crystal & symmetry & system & functional & result \\
\hline
orthorhombic O6 Pb3 Ti1 & Cmc21, No. 36 & valence-band holes & HSE06 + spin-orbit coupling & S (300 K, doping 1e+18 cm⁻³) 630 μV K⁻¹; S (300 K, doping 1e+19 cm⁻³) 431 μV K⁻¹; S (300 K, doping 1e+20 cm⁻³) 234 μV K⁻¹; S (300 K, doping 1e+21 cm⁻³) 58 μV K⁻¹ \\
rhombohedral Au2 Ni1 Sc4 Zn1 & R-3m, No. 166 & - & r²SCAN & ε_1 at 633 nm 0.08; imaginary permittivity ε″ at 633 nm 9.6 \\
tetragonal Cu9 Ga4 Li2 Ni1 S16 & P-42m, No. 111 & - & r²SCAN & average volume per atom 18.2 Å³ per atom \\
In0.9375Ga0.0625As0.75Sb0.25/InAs heterostructure on a (001) GaSb substrate & - & - & HSE06 + spin-orbit coupling & ΔE_c (second layer relative to the first layer) -0.071 eV; ΔE_v (first layer relative to the second layer) 0.260 eV; calculated E_g(first layer) 0.074 eV; calculated E_g(second layer) 0.263 eV \\